{"compound": "PbIn2ZrO6", "space_group": "R32", "method": "DFT-r2SCAN", "unit cell volume (hexagonal axes, 30 atoms) [Å³]": 407.4, "volume per atom [Å³]": 13.58}
{"compound": "Sr3La2As4", "space_group": "R3", "method": "DFT-r2SCAN", "unit cell volume (hexagonal axes) [Å³]": 2455, "number of formula units Z": 9, "volume per atom [Å³]": 30.31}
{"compound": "Sr3Pd3Al8", "space_group": "Immm", "method": "DFT-r2SCAN", "unit cell volume [Å³]": 600.0, "number of atoms in the cell": 28}
{"compound": "Pb2BaBN3", "space_group": "P4/mmm", "method": "DFT-PBEsol", "unit cell volume (Z = 1) [Å³]": 129.6}